Q: What does spin-polarised G₀W₀@HSE06 (with r2SCAN+U's spin-orbit coupling added) give for Fe2AlVO6 (space group R3) (start: HSE06)?
A: The fundamental gap from one-shot GW on top of HSE06 including spin–orbit effects is 2.17 eV, the conduction band edge spin splitting (HSE06+G0W0 with SOC) is 1.98 eV and the energy of the lowest unoccupied d state above the CBM (G0W0 on HSE06, with SOC) is 0.00 eV.

Task: estimate the spin-polarised G₀W₀@HSE06 (with r2SCAN+U's spin-orbit coupling added) result for ilmenite-type MnNiO$_{3}$ (start: HSE06).
Answer: fundamental gap from one-shot GW on top of HSE06 including spin–orbit effects 3.48 eV, conduction band edge spin splitting (HSE06+G0W0 with SOC) 0.26 eV and energy of the lowest unoccupied d state above the CBM (G0W0 on HSE06, with SOC) 0.00 eV